According to BSE on r2SCAN, CaAl₃NOF₁₂ in R3m has a X-ray linear dichroism (XLD) at the oxygen K edge of 15.01 Mb and an E_CBM − E_peak for the first O K-edge XANES peak (BSE) of 8.4 eV.
At the BSE on r2SCAN level, calcite-type gallium borate shows a X-ray linear dichroism (XLD) at the oxygen K edge of 2.86 Mb and an E_CBM − E_peak for the first O K-edge XANES peak (BSE) of 0.2 eV.
According to BSE on r2SCAN, (OF₂)(PF₅) in P-1 has a X-ray linear dichroism (XLD) at the oxygen K edge of 24.13 Mb and an E_CBM − E_peak for the first O K-edge XANES peak (BSE) of 8.9 eV.
According to BSE on r2SCAN, TaOI₂Br in C2/m has a X-ray linear dichroism (XLD) at the oxygen K edge of 4.26 Mb and an E_CBM − E_peak for the first O K-edge XANES peak (BSE) of 0.2 eV.